DFT results

| compound | symmetry | system | theory | remark | result | measured |
|---|---|---|---|---|---|---|
| amorphous Te0.5Se0.39Sb0.11 | - | - | r2SCAN+rVV10 | a learned potential made the glass | S_vib(300 K) 5.85 k_B per atom; E_ZPE 18.9 meV atom⁻¹ | - |
| ScZr6N8 | Fm-3m, No. 225 | - | r2SCAN meta-GGA | - | C_v(50 K) 30 J/(mol K); C_v(100 K) 100 J/(mol K); C_v(200 K) 224 J/(mol K); C_v(298 K) 288 J/(mol K); C_v(600 K) 350 J/(mol K); C_v(1000 K) 364 J/(mol K) | - |
| Cu11In9 | P2/m, No. 10 | - | r2SCAN meta-GGA | - | energy above the ground-state hull 9 meV atom⁻¹; cohesive energy 3.27 eV/atom; electronic density of states at the Fermi level N(E_F) 0.22 per eV per atom; unenhanced Sommerfeld coefficient γ 10.2 mJ/(mol K²); mass density 8.65 g/cm³ | Cu11In9 (CuAl type, C2/m): density = 8.61 g/cm³ (single crystal, X-ray density, X-ray diffraction) |
| Pd12Au3In | P4/mmm, No. 123 | - | r2SCAN meta-GGA | - | energy above the ground-state hull 7 meV atom⁻¹; cohesive energy 4.04 eV/atom; electronic density of states at the Fermi level N(E_F) 1.00 per eV per atom; unenhanced Sommerfeld coefficient γ 37.8 mJ/(mol K²); mass density 13.16 g/cm³; formation enthalpy with spin-orbit coupling -0.174 eV/atom | - |
| NbV14W | Cmmm, No. 65 | - | r2SCAN meta-GGA | - | energy above the ground-state hull 27 meV atom⁻¹; cohesive energy 4.99 eV/atom; electronic density of states at the Fermi level N(E_F) 1.14 per eV per atom; unenhanced Sommerfeld coefficient γ 43.2 mJ/(mol K²); mass density 7.37 g/cm³; formation enthalpy with spin-orbit coupling -0.002 eV/atom | - |
| cobalt monosilicide | P2_1/c, No. 14 | double counting: fixed, bands: r2scan, kelvin: 600 | r2SCAN+DMFT at 600 K with a fixed double counting, paramagnetic | - | DMFT bandgap E_g in the PM phase 0.0 eV; DMFT quasiparticle mass enhancement m*/m_b 1.23; Sommerfeld coefficient γ per formula unit from DMFT 0.6 mJ/(mol K²); largest dynamically screened local magnetic moment along a single axis in the paramagnetic phase (DMFT) 0.07 μB; largest instantaneous local magnetic moment along one axis from DMFT 1.28 μB | CoSi (P213): Sommerfeld coefficient = 1.3 mJ/(mol K²) |
| RbBiO3 | Pm-3m, No. 221 | - | a learned potential, harmonic, at constant volume, without any electrons' part, on a structure that the potential relaxed and DFT didn't | - | MLIP harmonic C_V(298 K) 109.0 J/(mol K) | - |
| quadruple perovskite HoCu3Mn4O12 | - | - | r2SCAN+U | - | energy above the ground-state hull 6 meV atom⁻¹; electronic density of states at the Fermi level N(E_F) 0.14 per eV per atom; unenhanced Sommerfeld coefficient γ 6.8 mJ/(mol K²); mass density 6.69 g/cm³; total magnetic moment μ_tot excluding 4f electrons 10.00 μB per formula unit | - |
| BaCaPd2As2 | P-3m1, No. 164 | - | r2SCAN meta-GGA | - | energy above the ground-state hull 7 meV atom⁻¹; cohesive energy 4.07 eV/atom; electronic density of states at the Fermi level N(E_F) 0.66 per eV per atom; unenhanced Sommerfeld coefficient γ 9.30 mJ/(mol K²); mass density 6.31 g/cm³ | - |
| Ho2Co3Si5 | C2/c, No. 15 | - | r2SCAN meta-GGA | - | energy above the ground-state hull 0.0 meV atom⁻¹; electronic density of states at the Fermi level N(E_F) 0.38 per eV per atom; unenhanced Sommerfeld coefficient γ 8.9 mJ/(mol K²); mass density 7.44 g/cm³; total magnetic moment μ_tot excluding 4f electrons 0.69 μB per formula unit | - |
| D019 WCo3 | P6_3/mmc, No. 194 | - | r2SCAN meta-GGA | - | energy above the ground-state hull 88 meV atom⁻¹; cohesive energy 5.45 eV/atom; electronic density of states at the Fermi level N(E_F) 0.67 per eV per atom; unenhanced Sommerfeld coefficient γ 6.36 mJ/(mol K²); mass density 13.02 g/cm³; formation enthalpy with spin-orbit coupling 0.094 eV/atom | - |
| CrIr3 | Pm-3m, No. 221 | - | r2SCAN meta-GGA | - | S_vib(50 K) 8.4 J/(mol K); S_vib(100 K) 38.8 J/(mol K); S_vib(200 K) 92.8 J/(mol K); S_vib(298 K) 129.2 J/(mol K); S_vib(600 K) 196.8 J/(mol K); S_vib(1000 K) 247.6 J/(mol K) | - |
| trüstedtite (trinickel tetraselenide) (Ni3Se4) | - | +1% equibiaxial strain in (001) | PBEsol+DMFT | - | Sommerfeld coefficient γ 15.806 mJ/(mol K²) | - |
| alpha-uranyl dihydroxide (UO2(OH)2) | - | - | r2SCAN+rVV10 | - | C_v(50 K) 19.6 J/(mol K); C_v(100 K) 47.6 J/(mol K); C_v(200 K) 84.7 J/(mol K); C_v(298 K) 107.1 J/(mol K); C_v(600 K) 139.3 J/(mol K); C_v(1000 K) 153.3 J/(mol K) | heat capacity = 113.96 J/(mol K) (α, orthorhombic, 298.15 K, adiabatic calorimetry) |
| Hf2NbZn3 | P4/mmm | - | r2SCAN meta-GGA | - | energy above the ground-state hull 90 meV atom⁻¹; cohesive energy 4.07 eV/atom; electronic density of states at the Fermi level N(E_F) 0.30 per eV per atom; unenhanced Sommerfeld coefficient γ 4.26 mJ/(mol K²); mass density 10.45 g/cm³; formation enthalpy with spin-orbit coupling -0.138 eV/atom | - |
| Sc2MoCr | P4mm, No. 99 | - | r2SCAN meta-GGA | - | energy above the ground-state hull 184 meV atom⁻¹; cohesive energy 4.11 eV/atom; electronic density of states at the Fermi level N(E_F) 0.84 per eV per atom; unenhanced Sommerfeld coefficient γ 7.92 mJ/(mol K²); mass density 5.28 g/cm³ | - |
| KFe2Se3 | Cmcm, No. 63 | - | r2SCAN meta-GGA | - | C_v(50 K) 63.0 J/(mol K); C_v(100 K) 103.2 J/(mol K); C_v(200 K) 133.2 J/(mol K); C_v(298 K) 141.6 J/(mol K); C_v(600 K) 147.6 J/(mol K); C_v(1000 K) 148.8 J/(mol K) | - |
| BaRh3Sn2 | P6/mmm, No. 191 | - | PBEsol+DMFT | - | Sommerfeld coefficient γ 7.050 mJ/(mol K²) | - |
| CaTa6C3S6 | C2/m, No. 12 | - | r2SCAN meta-GGA | - | energy above the ground-state hull 0.0 meV atom⁻¹; cohesive energy 6.88 eV/atom; electronic density of states at the Fermi level N(E_F) 0.23 per eV per atom; unenhanced Sommerfeld coefficient γ 8.5 mJ/(mol K²); mass density 8.20 g/cm³; formation enthalpy with spin-orbit coupling -1.226 eV/atom | - |
| Ba5V5O14 | P1, No. 1 | - | r2SCAN+U | - | energy above the ground-state hull 29 meV atom⁻¹; electronic density of states at the Fermi level N(E_F) 0.04 per eV per atom; unenhanced Sommerfeld coefficient γ 2.4 mJ/(mol K²); mass density 5.71 g/cm³ | - |
| LaIn2Bi3 | Cmmm, No. 65 | - | r2SCAN+rVV10 | - | energy above the ground-state hull 130 meV atom⁻¹; cohesive energy 3.19 eV/atom; electronic density of states at the Fermi level N(E_F) 0.38 per eV per atom; unenhanced Sommerfeld coefficient γ 5.34 mJ/(mol K²); mass density 9.09 g/cm³; formation enthalpy with spin-orbit coupling -0.336 eV/atom | - |
| CaCu2As2 | P4/nmm, No. 129 | - | r2SCAN meta-GGA | - | energy above the ground-state hull 9 meV atom⁻¹; cohesive energy 3.70 eV/atom; electronic density of states at the Fermi level N(E_F) 0.29 per eV per atom; unenhanced Sommerfeld coefficient γ 3.35 mJ/(mol K²); mass density 5.99 g/cm³ | - |
| barium vanadium trisulfide (BaVS3) | - | (110)-cut slab, thickness ~11 Å, Se replacing the outermost S atoms | PBEsol+DMFT | - | Sommerfeld coefficient γ 25.115 mJ/(mol K²) | - |
| Ca3ZnIn3Ge2 | P-62m, No. 189 | - | r2SCAN meta-GGA | - | energy above the ground-state hull 36 meV atom⁻¹; cohesive energy 3.08 eV/atom; electronic density of states at the Fermi level N(E_F) 0.31 per eV per atom; unenhanced Sommerfeld coefficient γ 6.66 mJ/(mol K²); mass density 5.28 g/cm³ | - |